Simulation summary

DFT-LDA gives ScNaTe2 (space group P-3m1) a unit cell volume (Z = 1) of 107.6 Å³ and a volume per atom of 26.89 Å³.

DFT (PBEsol) predicts that the gold bismuth sulfide Au2BiS3 (space group P21/c) has a unit cell volume (Z = 4) of 556.0 Å³.

r2SCAN meta-GGA predicts that the Fe-Pd-Au compound FePd2Au (space group P4/mmm) has a unit cell volume of 60.20 Å³ and a number of atoms in the cell of 4.

optB86b-vdW predicts that the Ti-Mo compound Ti5Mo3 (space group Pmm2) has a volume of the conventional unit cell (8 atoms) of 128.5 Å³ and a volume per atom of 16.07 Å³.

vdW-DF3-opt2 predicts that the hafnium gallium silicide Hf4Ga3Si5 (space group Cm) has a unit-cell volume (Z = 2) of 401.2 Å³.

PET-OMat-S (machine-learned potential) gives Al3As2Sb (space group P3m1) a unit cell volume (6 atoms) of 154.1 Å³.

r2SCAN meta-GGA predicts that the Re-Fe-Co compound ReFe4Co (space group P3) has a cell volume V (Z = 1) of 72.84 Å³ and a volume per atom of 12.14 Å³.

r2SCAN meta-GGA gives the lanthanum copper germanide LaCu2Ge2 (space group I4/mmm) a cell volume of 180.8 Å³ and a number of formula units Z of 2.